Computed values

* orthorhombic MgB7 in Imma, mobile holes (h⁺): r2SCAN + spin-orbit coupling peak thermoelectric power factor per relaxation time at room temperature 18 ×10¹⁰ W/(m K² s), peak thermoelectric power factor per relaxation time at 600 K 36 ×10¹⁰ W/(m K² s), peak thermoelectric power factor per relaxation time at 900 K 50 ×10¹⁰ W/(m K² s)
* tetragonal SrSnTa2O7 in I-4m2, n-type conduction: HSE06 + spin-orbit coupling peak thermoelectric power factor per relaxation time at room temperature 6.0 ×10¹⁰ W/(m K² s), peak thermoelectric power factor per relaxation time at 600 K 16 ×10¹⁰ W/(m K² s), peak thermoelectric power factor per relaxation time at 900 K 28 ×10¹⁰ W/(m K² s)
* orthorhombic SbO2 in Pnna, mobile holes (h⁺): r2SCAN + spin-orbit coupling peak thermoelectric power factor per relaxation time at room temperature 10 ×10¹⁰ W/(m K² s), peak thermoelectric power factor per relaxation time at 600 K 17 ×10¹⁰ W/(m K² s), peak thermoelectric power factor per relaxation time at 900 K 19 ×10¹⁰ W/(m K² s)
* rhombohedral Mg2TiSnO6 in R3, n-type conduction: r2SCAN + spin-orbit coupling peak thermoelectric power factor per relaxation time at room temperature 15 ×10¹⁰ W/(m K² s), peak thermoelectric power factor per relaxation time at 600 K 27 ×10¹⁰ W/(m K² s), peak thermoelectric power factor per relaxation time at 900 K 28 ×10¹⁰ W/(m K² s)